When AuBiMgTe3 (P21/m) is calculated with SevenNet-0 (machine-learned potential), the conventional cell volume is 369.2 Å³ and the number of atoms in the cell is 12.
When In2MgSc3 (C2/m) is calculated with r²SCAN, the conventional cell volume (Z = 4) is 536.9 Å³ and the volume per atom is 22.37 Å³.
When Al16Pt7Zr6 (Fm-3m) is calculated with r²SCAN, the conventional cell volume (Z = 4) is 1885 Å³.
We ran PET-OMAD-S (machine-learned potential) on Ir2Sc3Zn (P4/mmm) and found that its conventional cell volume is 100.6 Å³ and its number of formula units Z is 1.
We ran GFN1-xTB (tight binding) on ordered Zr0.2Ti0.8N (Immm) and found that its conventional cell volume is 186.8 Å³ and its number of atoms in the cell is 20.
We ran MACE-MPA-0 (machine-learned potential) on Cr2GeMo (Ama2) and found that its conventional cell volume (16 atoms) is 212.6 Å³.
When Cs2MgBr4 (P21/c) is calculated with HSEsol, the conventional cell volume (Z = 4) is 1093 Å³.
When BiIn2O6Sb (Pmn21) is calculated with MACE-MPA-0 (machine-learned potential), the conventional cell volume (20 atoms) is 281.4 Å³.
When As2SiTe4 (R-3m) is calculated with r²SCAN+rVV10, the conventional cell volume (hexagonal axes, 21 atoms) is 564.7 Å³.
We ran rev-vdW-DF2 on PtSe6TiV (Cm) and found that its conventional cell volume is 382.1 Å³ and its number of formula units Z is 2.
When GeSi (Cm) is calculated with MACE-MPA-0 (machine-learned potential), the conventional cell volume is 260.9 Å³, the number of formula units Z is 6 and the volume per atom is 21.74 Å³.
When Ag4Ni3Sr2 (Fmmm) is calculated with MACE-MPA-0 (machine-learned potential), the conventional cell volume (Z = 4) is 694.3 Å³ and the volume per atom is 19.28 Å³.
We ran r²SCAN+rVV10 on Cu16Hg7ReS8Si8Te24 (Cm) and found that its conventional cell volume (128 atoms) is 3201 Å³ and its volume per atom is 25.01 Å³.
When AgF4Sr (I4/mcm) is calculated with GGA-PBEsol, the conventional cell volume (Z = 4) is 367.0 Å³.
When Ba2GaO6Sb (Fm-3m) is calculated with HSE, the conventional cell volume is 520.0 Å³, the number of formula units Z is 4 and the volume per atom is 13.00 Å³.
When Ir2Mg3Sc3 (P-62m) is calculated with MS-B86bl, the conventional cell volume (8 atoms) is 160.6 Å³.
When Br4I2K2Ti (C2/m) is calculated with GGA-PBEsol, the conventional cell volume (Z = 2) is 595.7 Å³.
When Nb2O16SbTaY4 (C2) is calculated with GGA-PBEsol, the conventional cell volume is 581.5 Å³ and the number of atoms in the cell is 48.
When Cs2O11P4 (C2) is calculated with r²SCAN, the conventional cell volume is 709.9 Å³ and the number of formula units Z is 2.
When Cl5K3Mn (I4/mcm) is calculated with HISS, the conventional cell volume (Z = 4) is 1043 Å³ and the volume per atom is 28.98 Å³.
We ran GGA-PBEsol on Fe2Mn3PdPt2 (C2/m) and found that its conventional cell volume (16 atoms) is 213.3 Å³ and its volume per atom is 13.33 Å³.
When Pb4MgS5 (I4) is calculated with GGA-PBEsol, the conventional cell volume (Z = 2) is 485.2 Å³.
We ran PBE+U on RbFeGeO4 (Pnma) and found that its conventional cell volume is 520.2 Å³ and its number of formula units Z is 4.
We ran PET-OMat-S (machine-learned potential) on Cd3HgSe4 (Cmmm) and found that its conventional cell volume is 390.5 Å³ and its number of formula units Z is 2.
When ordered Mo0.25W0.75Te2 (P-6m2) is calculated with DFT-LDA, the conventional cell volume is 326.8 Å³ and the number of atoms in the cell is 12.
We ran GGA-PBEsol on CuCdGaO3 (P3m1) and found that its conventional cell volume (6 atoms) is 66.21 Å³.
When AlNb2Ta2V (C2/m) is calculated with mBEEF, the conventional cell volume is 200.2 Å³, the number of formula units Z is 2 and the volume per atom is 16.68 Å³.
When zincblende MgTe is calculated with GGA-PBEsol, the conventional cell volume is 266.9 Å³, the number of formula units Z is 4 and the volume per atom is 33.37 Å³.
When N6Ti2W3Zr (P4/mmm) is calculated with PET-OMat-S (machine-learned potential), the conventional cell volume is 125.2 Å³ and the number of atoms in the cell is 12.
When Ag8CaNa3 (R3m) is calculated with r²SCAN, the conventional cell volume (hexagonal axes, Z = 3) is 755.3 Å³ and the volume per atom is 20.98 Å³.
When HfSe (P63/mmc) is calculated with optB86b-vdW, the conventional cell volume (4 atoms) is 76.32 Å³ and the volume per atom is 19.08 Å³.
When CK2LuO7P (P21/m) is calculated with r²SCAN, the conventional cell volume (Z = 2) is 392.9 Å³.